* FeNi4 (I4/m): PBEsol ρ<sub>el</sub>-ph (T = 300 K, lowest-resistivity direction) 2.25 μΩ·cm, average phonon-limited current spin polarization 96 %, absolute value of the average spin polarisation of the phonon-limited current 96 %, maximum current spin polarization in any direction (electron–phonon scattering only) 96 %
* ZrGeSi (Cmcm, No. 63), spin-orbit: if heavy: r²SCAN ρ<sub>el</sub>-ph (T = 300 K, lowest-resistivity direction) 14.90 μΩ·cm, ratio of the largest to the smallest principal resistivity 3.81, electrical resistivity due to phonon scattering at 77 K in the Ziman approximation, using r2SCAN with any correction for spin-orbit interaction 2.34 μΩ·cm, relative increase in electron-phonon resistivity with temperature at 300 K in r²SCAN (spin-orbit correction included, if any) 0.386 % per K, r2SCAN Drude scattering time τ of electrons at 300 K, including any SOC correction 21.9 fs, bare plasma frequency from the r2SCAN functional, after any correction for spin-orbit effects 3.30 eV